- Ca3Cu2O5 (Immm): PBEsol+DMFT γ 27.37 mJ/(mol K²)
- CuTiZr<sub>4</sub> (P4/mmm, no. 123): DFT-r2SCAN energy above hull (E<sub>hull</sub>) 54 meV/atom, cohesive energy E<sub>c</sub> 5.23 eV per atom, Fermi-level density of states 0.96 per eV per atom, bare electronic specific heat coefficient γ 13.56 mJ/(mol K²), theoretical density 6.43 g/cm³
- SnPrLi (P6<sub>3</sub>mc, no. 186): DFT-r2SCAN (remark: 4f levels left out) energy above hull (E<sub>hull</sub>) 0.0 meV/atom, Fermi-level density of states 0.19 per eV per atom, bare electronic specific heat coefficient γ 1.32 mJ/(mol K²), theoretical density 5.72 g/cm³, SOC-corrected formation energy -0.770 eV per atom
- Ni<sub>4</sub>YCaSi<sub>4</sub> (P4/mmm, no. 123): DFT-r2SCAN energy above hull (E<sub>hull</sub>) 2 meV/atom, cohesive energy E<sub>c</sub> 5.11 eV per atom, Fermi-level density of states 0.53 per eV per atom, bare electronic specific heat coefficient γ 12.5 mJ/(mol K²), theoretical density 5.29 g/cm³
- Sc2MgPd4Sn (R-3m): DFT-r2SCAN energy above hull (E<sub>hull</sub>) 0.0 meV/atom, cohesive energy E<sub>c</sub> 4.54 eV per atom, Fermi-level density of states 0.37 per eV per atom, bare electronic specific heat coefficient γ 6.88 mJ/(mol K²), theoretical density 7.97 g/cm³, SOC-corrected formation energy -0.863 eV per atom
- AuYbSb (P6<sub>3</sub>mc, no. 186): DFT-r2SCAN energy above hull (E<sub>hull</sub>) 21 meV/atom, cohesive energy E<sub>c</sub> 3.57 eV per atom, Fermi-level density of states 0.15 per eV per atom, bare electronic specific heat coefficient γ 1.02 mJ/(mol K²), theoretical density 11.3 g/cm³, SOC-corrected formation energy -0.901 eV per atom
- Mn3Fe6CoNi5 (Cm): PBEsol+DMFT γ 147.77 mJ/(mol K²)
- a-Si<sub>14.6</sub>Al<sub>12.4</sub>Mg<sub>10.2</sub>B<sub>7.1</sub>O<sub>29.5</sub>N<sub>26.2</sub>: r²SCAN+rVV10 (remark: a learned potential made the glass) lattice vibrational entropy at 300 K 1.49 k_B per atom, zero-point vibrational energy 102 meV/atom
- CaIr3Ga2 (P6/mmm): DFT-r2SCAN energy above hull (E<sub>hull</sub>) 34 meV/atom, cohesive energy E<sub>c</sub> 5.41 eV per atom, Fermi-level density of states 0.60 per eV per atom, bare electronic specific heat coefficient γ 8.46 mJ/(mol K²), theoretical density 12.16 g/cm³, SOC-corrected formation energy -0.540 eV per atom
- Y4PTe2S (P2/m): r²SCAN+rVV10 energy above hull (E<sub>hull</sub>) 17 meV/atom, cohesive energy E<sub>c</sub> 5.52 eV per atom, Fermi-level density of states 0.36 per eV per atom, bare electronic specific heat coefficient γ 6.80 mJ/(mol K²), theoretical density 5.55 g/cm³, SOC-corrected formation energy -1.888 eV per atom
- Al<sub>2</sub>CuRu (Fm-3m, no. 225): DFT (LDA) min. optical phonon freq. at Γ (imag. as negative) 158.2 cm-1, mean coefficient of linear thermal expansion at T = 300 K 10.95 ppm/K, overall Grueneisen parameter (T = 300 K) 2.068, C<sub>p</sub> at 300 K 92.84 J/(mol K), entropy at 298.15 K 112.32 J/(mol K)
- cristobalite-like GeSe<sub>2</sub> (I-42d, no. 122): r²SCAN+rVV10 V(300 K) 27.27 A^3/atom, theoretical density at a temperature of 300 K 4.68 g/cm³, static-lattice bulk modulus 21 GPa, bulk modulus K at T = 0 K 20 GPa, bulk modulus K at T = 300 K 19 GPa, heat capacity C<sub>p</sub> at 300 K 70.5 J/(mol K) [measured: GeSe2 (amorphous): density = 4.16 g/cm³ (293 K); GeSe2 (phase not stated): heat capacity = 17.007 cal/(mol K) (298 K)]
- MnAl5 (P6322): DFT-r2SCAN energy above hull (E<sub>hull</sub>) 43 meV/atom, cohesive energy E<sub>c</sub> 3.64 eV per atom, Fermi-level density of states 0.39 per eV per atom, bare electronic specific heat coefficient γ 5.46 mJ/(mol K²), theoretical density 3.52 g/cm³
- NiCoSi<sub>4</sub> (P4/mmm, no. 123): DFT-r2SCAN isochoric heat capacity C<sub>V</sub> at T = 50 K 9.6 J/(mol K), isochoric heat capacity C<sub>V</sub> at T = 100 K 44.4 J/(mol K), isochoric heat capacity C<sub>V</sub> at T = 200 K 101.4 J/(mol K), isochoric heat capacity C<sub>V</sub> at T = 298 K 124.8 J/(mol K), isochoric heat capacity C<sub>V</sub> at T = 600 K 142.8 J/(mol K), isochoric heat capacity C<sub>V</sub> at T = 1000 K 147.0 J/(mol K)
- Rh<sub>2</sub>MnHf<sub>3</sub> (P4/mmm, no. 123): DFT-r2SCAN energy above hull (E<sub>hull</sub>) 29 meV/atom, cohesive energy E<sub>c</sub> 6.18 eV per atom, Fermi-level density of states 0.47 per eV per atom, bare electronic specific heat coefficient γ 6.60 mJ/(mol K²), theoretical density 13.25 g/cm³, SOC-corrected formation energy -0.661 eV per atom
- RuTiAl (I4mm): PBEsol+DMFT γ 17.856 mJ/(mol K²)
- Mo6PtCu (Pm-3): PET-OMAD-S (machine-learned potential) min. optical phonon freq. at Γ (imag. as negative) 103.5 cm-1, mean coefficient of linear thermal expansion at T = 300 K 7.016 ppm/K, overall Grueneisen parameter (T = 300 K) 1.999, C<sub>p</sub> at 300 K 190.24 J/(mol K), entropy at 298.15 K 254.56 J/(mol K)
- Ga<sub>3</sub>Co<sub>4</sub>Hf (I4/mmm, no. 139): PBEsol+DMFT γ 18.192 mJ/(mol K²)
- Cr<sub>2</sub>P<sub>3</sub>O<sub>12</sub> (R-3, no. 148): r²SCAN+U energy above hull (E<sub>hull</sub>) 77 meV/atom, Fermi-level density of states 0.26 per eV per atom, bare electronic specific heat coefficient γ 10.5 mJ/(mol K²), theoretical density 3.09 g/cm³
- Mg<sub>2</sub>Ca<sub>5</sub> (R-3m, no. 166): DFT-r2SCAN energy above hull (E<sub>hull</sub>) 40 meV/atom, cohesive energy E<sub>c</sub> 1.99 eV per atom, Fermi-level density of states 0.89 per eV per atom, bare electronic specific heat coefficient γ 14.70 mJ/(mol K²), theoretical density 1.64 g/cm³
- Co<sub>7</sub>Ti (P-6m2, no. 187), (0001) plane strained biaxially by +0.75%: PBEsol+DMFT γ 56.784 mJ/(mol K²)
- PuRb<sub>2</sub>CsI<sub>8</sub> (P2/m, no. 10): r²SCAN+U energy above hull (E<sub>hull</sub>) 46 meV/atom, Fermi-level density of states 0.29 per eV per atom, bare electronic specific heat coefficient γ 8.0 mJ/(mol K²), theoretical density 4.71 g/cm³, N(E<sub>F</sub>) including spin-orbit coupling 0.31 per eV per atom
- Cu2PdO4 (P-1): DFT-r2SCAN isochoric heat capacity C<sub>V</sub> at T = 50 K 16.8 J/(mol K), isochoric heat capacity C<sub>V</sub> at T = 100 K 51.8 J/(mol K), isochoric heat capacity C<sub>V</sub> at T = 200 K 107.8 J/(mol K), isochoric heat capacity C<sub>V</sub> at T = 298 K 136.5 J/(mol K), isochoric heat capacity C<sub>V</sub> at T = 600 K 163.1 J/(mol K), isochoric heat capacity C<sub>V</sub> at T = 1000 K 170.1 J/(mol K)
- EuRbF<sub>3</sub> (R-3c, no. 167): DFT-r2SCAN energy above hull (E<sub>hull</sub>) 51 meV/atom, cohesive energy E<sub>c</sub> 4.66 eV per atom, Fermi-level density of states 0.26 per eV per atom, bare electronic specific heat coefficient γ 3.10 mJ/(mol K²), theoretical density 4.78 g/cm³